DFT results

Q: What does PBEsol+DMFT give for Hf$_2$Zr$_3$MoN$_6$ (P-62m)?
A: The electronic specific heat coefficient is 12.73 mJ/(mol K²).